First-principles data

compound, space group, system, functional, remark, result
tetragonal HfZrNbAu, P4mm, -, r2SCAN, -, cell volume per atom 19.7 Å3/atom
monoclinic Pb6Se5Te, C2/m, "(010) facet, film 6.5 angstroms in thickness", revTPSS, doubtful: it includes the strain energy of another functional's geometry, surface energy σ 0.57 J/m2
R-3m Ba2NF(0001) contacted by Pnma PtSi(101), -, -, r²SCAN+rVV10 with HSE06 band edges, this method failed a lab check: a barrier's change between two metals on one substrate, n-type Schottky barrier 1.36 eV; p-type Schottky barrier 0.48 eV
orthorhombic KCu2NbSe4, Ama2, -, r²SCAN+rVV10, -, electron DOS effective mass 3.5 m_0; effective density of states at the conduction band edge at 300 K 1.6e+20 cm^-3; splitting between the lowest and second-lowest conduction bands 0.00 eV; hole effective mass 1.2 m_0; valence band DOS mass 2.0 m_0; hole effective density of states (Nv) at 300 K 7e+19 cm^-3
SrAu3Sb, Cmcm, -, r²SCAN+rVV10, -, magnitude of e²qQ/h at the Sb site 53.6 MHz; frequency of the uppermost Sb NQR line 15.7 MHz
orthorhombic Ti6Co5Zn, Immm, -, r2SCAN, -, bulk resistivity times mean free path along the axis where the product is largest 16.5 ×10⁻¹⁶ Ω m²; spin polarization of the current 46 %
hexagonal Hf5Zr, P-62m, -, r2SCAN, -, Bader partial charge averaged over Hf sites -0.09 e; Bader partial charge averaged over Zr sites 0.50 e
rhombohedral Ba2Pd2Cu15, R-3m, -, r2SCAN, -, absorptive part of the interband relative permittivity at 3 eV 12; absorptive part of the interband relative permittivity at 5 eV 4.3